When the point defect C_O in lanthanum selenite (Pnma, #62) (8d site (0.06, 0.66, 0.76), growth conditions most favorable to the defect) is calculated with r2SCAN with HSE06 band edges (remark: further charges may be stable), the defect formation energy ΔHD,q (q = +4, EF = EV) is -2.79 eV, the defect formation energy ΔHD,q (q = +3, EF = EV) is -1.23 eV, the defect formation energy ΔHD,q (q = +1, EF = EV) is 1.26 eV and the defect formation energy ΔHD,q (q = 0, EF = EV) is 3.46 eV.
We ran r2SCAN on the (114) facet of W5Nb4 (I4/mmm, #139) and found that its work function is 4.09 eV.
We ran PBEsol on Pd2V (Cmcm, #63) and found that its net magnetic moment μ is 0.20 Bohr magnetons per atom.
We ran PBEsol on In5PAs4 (I4/mmm) and found that its lowest zone-center optical phonon frequency (negative if imaginary) is 29.94 cm^-1.
We ran rev-vdW-DF2 on strontium selenite (P2_1/m, #11) and found that its density ρ is 4.64 g cm⁻³ and its decomposition energy ΔEd (compound minus competing phases) is -119 meV atom⁻¹.
When Mn on Bi's site in Ba2LaBiO6 (C2/m) (in the growth that favours it most) is calculated with r2SCAN with HSE06 band edges (remark: further charges may be stable), the defect formation energy ΔHD,q (q = -2, EF = EV) is 6.24 eV and the defect formation energy ΔHD,q (q = -3, EF = EV) is 9.42 eV.
When CoBO3 (R-3c, #167) (calculated at 600 K) is calculated with r2SCAN+U, the phonon frequency below which 50% of the heat is carried for a grain size of 100 nm is 187 cm^-1 and the phonon frequency below which 90% of the heat is carried for a grain size of 100 nm is 354 cm^-1.
When MnCu2Cl4 (Cmmm, #65) is calculated with r2SCAN+U, the net magnetic moment μ is 0.00 Bohr magnetons per atom.
When BiSb7Te12 (C2/m, #12) is calculated with r2SCAN+rVV10, the area-normalized exfoliation energy is 19.9 meV/Å², the E_exf per atom is 64 meV atom⁻¹, the monolayer ionization potential is 5.15 eV and the single-layer electron affinity is 4.21 eV.
We ran r2SCAN on Ca4YbO10B3 (Cm, #8) and found that its valence band effective density of states Nv at 300 K is 4.6e+20 cm^-3, its valence-band separation Ev1 − Ev2 within the VBM spin channel is 0.21 eV and its energy spacing ΔE between the α- and β-spin valence-band tops is 0.38 eV.
We ran r2SCAN on VMnFe2 (F-43m) and found that its D(EF) is 0.64 per eV per atom.
When ZnPt3B (C2/m, #12) is calculated with r2SCAN, the interband contribution to ε2 at 3 eV is 13 and the interband contribution to ε2 at 5 eV is 7.1.
When holes in Y2O2(O2) (C2/m) is calculated with HSE06+SOC, the thermopower S with 1e+18 carriers/cm³ at 600 K is 801 μV K⁻¹, the thermopower S with 1e+19 carriers/cm³ at 600 K is 603 μV K⁻¹, the thermopower S with 1e+20 carriers/cm³ at 600 K is 405 μV K⁻¹ and the thermopower S with 1e+21 carriers/cm³ at 600 K is 213 μV K⁻¹.
We ran r2SCAN+rVV10 on TlPHSe3 (C2/m) and found that its shortest H–Se distance is 1.76 angstrom, its shortest P–Se distance is 2.14 angstrom and its shortest Tl–Se distance is 3.24 angstrom.
We ran r2SCAN+rVV10 on Na3SbTe3 (P2_13, #198) and found that its shear modulus of elasticity is 9.7 GPa, its Young's modulus is 24.8 GPa, its ν is 0.28, its density ρ is 4.40 g cm⁻³, its bulk modulus −V(∂P/∂V) is 18.5 GPa and its universal elastic anisotropy index is 0.00.
We ran HSE06 on indium titanate (Pnma, #62) and found that its theoretical Eg (direct) is 3.71 eV and its bandgap calculated with spin–orbit coupling (SOC) is 3.69 eV.
We ran r2SCAN+rVV10 on CaNaAsO4 (Cmcm, #63) and found that its bulk modulus is 84 GPa.
When CdCaO2 (R-3m, #166) is calculated with r2SCAN, the density ρ is 5.75 g cm⁻³, the decomposition energy ΔEd (compound minus competing phases) is 1 meV atom⁻¹ and the cohesive energy (E_coh) is 4.46 eV atom⁻¹.
When ZrCu2Te2S (C2/m, #12) is calculated with r2SCAN, the S quadrupolar coupling constant CQ (absolute value) is 8.05 MHz and the S NQR frequency ν_NQR (highest line) is 4.24 MHz.
When BiPt4Sr (F-43m, #216) is calculated with r2SCAN, the EFG Vzz (Sr) is 0.00 ×10²¹ V/m² and the EFG Vzz (Bi) is 0.00 ×10²¹ V/m².
We ran r2SCAN+U+rVV10 on K2MnAuBr6 (I4/m) and found that its n-type DOS effective mass is 2.0 m_e, its electron effective density of states (Nc) at 300 K is 7e+19 cm^-3, its CB1–CB2 separation within the CBM spin channel is 2.68 eV, its energy of the opposite-spin conduction band minimum above the CBM is 2.01 eV, its valence-band hole effective mass is 0.72 m_e and its hole DOS mass mdh is 1.3 m_e.
We ran HSE06 on Heusler AlRu2Ta (Fm-3m, #225) (remark: doubtful) and found that its theoretical direct gap Eg,dir is 0.874 eV.
When the (111) facet of PtGdSb (F-43m, #216) (terminated by Gd over Pt, from the bulk band edges) is calculated with HSE06, the surface ionisation energy is 2.80 eV.
When LiTlUSe3 (Cmcm) is calculated with HSE06, the theoretical bandgap energy is 2.14 eV.